Calculated properties

With DFT-PBE, we obtain for B2 ScCd [Pm-3m, #221] a volume of the unit cell of 44.54 Å³ and a number of atoms in the cell of 2.

With DFT-PBEsol, we obtain for Be2Si2P3Sb [C2, #5] a volume of the unit cell (16 atoms) of 291.4 Å³ and a volume per atom of 18.21 Å³.

With DFT-r2SCAN, we obtain for Bi2MgSnO6 [R3, #146] a volume of the unit cell (hexagonal axes, 30 atoms) of 399.9 Å³ and a volume per atom of 13.33 Å³.

Calculations on L12 FePd3 [Pm-3m, #221] with DFT-r2SCAN yield a volume of the unit cell of 57.51 Å³ and a number of atoms in the cell of 4.

With DFT-PBEsol, we obtain for Zr3Rh4Ni [P4/mmm, #123] a volume of the unit cell of 127.2 Å³ and a number of formula units Z of 1.

Calculations on Rb2InBr5 [P4/mmm] with optB88-vdW yield a volume of the unit cell (Z = 1) of 309.4 Å³.

With DFT-HSE06, we obtain for AgCuMn2O4 [P-6m2, #187] (remark: not the ground state) a volume of the unit cell (Z = 1) of 96.71 Å³.

Calculations on Zn8AgAu [P2/m, #10] with DFT-PBEsol yield a volume of the unit cell (10 atoms) of 147.7 Å³.

Calculations on wurtzite zinc sulfide with PBE+D3(BJ) yield a volume of the unit cell (Z = 2) of 77.86 Å³.

With MACE-MPA-0 (machine-learned potential), we obtain for wurtzite InN [P63mc] a volume of the unit cell (Z = 2) of 64.68 Å³.

Calculations on LiBO2 (lithium metaborate) [P212121, #19] with DFT-r2SCAN yield a volume of the unit cell of 345.6 Å³ and a number of formula units Z of 12.

With DFT-r2SCAN, we obtain for Hg (mercury) [P4/mmm, #123] a volume of the unit cell of 107.7 Å³, a number of atoms in the cell of 4 and a volume per atom of 26.93 Å³.

With DFT-PBEsol, we obtain for Zr2VAl3 [P63/mmc, #194] a volume of the unit cell (Z = 2) of 208.9 Å³.

With DFT-PBEsol, we obtain for cubic diamond (carbon) a volume of the unit cell (8 atoms) of 44.88 Å³.

With r²SCAN+rVV10, we obtain for PbFCl-type strontium fluoroiodide a volume of the unit cell of 158.3 Å³ and a number of atoms in the cell of 6.

With rVV10, we obtain for Ta3Nb2CN4 [P3m1] a volume of the unit cell of 113.1 Å³, a number of atoms in the cell of 10 and a volume per atom of 11.31 Å³.

Calculations on InAlS3 [R32, #155] with DFT-PBE yield a volume of the unit cell (hexagonal axes) of 603.8 Å³, a number of atoms in the cell of 30 and a volume per atom of 20.13 Å³.

Calculations on VIr [C2/m] with DFT-PBEsol yield a volume of the unit cell (Z = 2) of 53.86 Å³.

Calculations on Ti2AlC [R-3m, #166] with DFT (LDA) yield a volume of the unit cell (hexagonal axes, 12 atoms) of 159.5 Å³ and a volume per atom of 13.29 Å³.

With DFT-r2SCAN, we obtain for Zr3Rh2PtZn3 [P-62m] a volume of the unit cell (9 atoms) of 152.6 Å³.

With r²SCAN+rVV10, we obtain for Gd2CoSiI2 [P3m1, #156] a volume of the unit cell of 162.7 Å³ and a number of formula units Z of 1.

Calculations on LiHfPdGa [F-43m, #216] with DFT-r2SCAN yield a volume of the unit cell (Z = 4) of 244.4 Å³.

Calculations on Mg7Zn56SnO64 [Cm, #8] with DFT-r2SCAN yield a volume of the unit cell of 3046 Å³, a number of atoms in the cell of 256 and a volume per atom of 11.90 Å³.

With DFT-r2SCAN, we obtain for Re2O7 (rhenium(VII) oxide) [P21/c, #14] a volume of the unit cell of 549.7 Å³ and a number of atoms in the cell of 36.

With WC, we obtain for BaPbTi2O6 [Amm2, #38] a volume of the unit cell of 252.3 Å³, a number of formula units Z of 2 and a volume per atom of 12.62 Å³.

With DFT-r2SCAN, we obtain for TiV2NbSi8 [Pmm2, #25] a volume of the unit cell of 164.7 Å³, a number of atoms in the cell of 12 and a volume per atom of 13.73 Å³.

With r²SCAN+rVV10, we obtain for Sc3Zr5Si3P5S32Cl2 [P1, #1] a volume of the unit cell of 1136 Å³ and a number of atoms in the cell of 50.

Calculations on Pt5Ru2Al7 [Cmmm, #65] with DFT-PBEsol yield a volume of the unit cell (28 atoms) of 389.8 Å³.

Calculations on TlNb6Se8 [P-3, #147] with r²SCAN+rVV10 yield a volume of the unit cell of 307.3 Å³, a number of formula units Z of 1 and a volume per atom of 20.49 Å³.

With PET-OMat-S+D3(BJ) (machine-learned potential), we obtain for BaZrO3 (barium zirconate) [I4/mcm, #140] a volume of the unit cell (20 atoms) of 298.5 Å³.

Calculations on V2GaSi [P63/mmc, #194] with AM05 yield a volume of the unit cell (8 atoms) of 117.3 Å³ and a volume per atom of 14.66 Å³.

With DFT-r2SCAN, we obtain for KTlRe2O8 [P21, #4] a volume of the unit cell of 444.5 Å³ and a number of formula units Z of 2.